MnSiF6 [R-3], start: HSE06 by G₀W₀@HSE06 -> QP energy gap Eg from HSE06-based G0W0 9.97 eV, minimum spin-conserving direct band gap (HSE06+G0W0) 9.99 eV, energy separation between spin-up and spin-down conduction band minima from one-shot GW on HSE06 0.00 eV, VBM spin splitting (G0W0, HSE06 starting point) 0.00 eV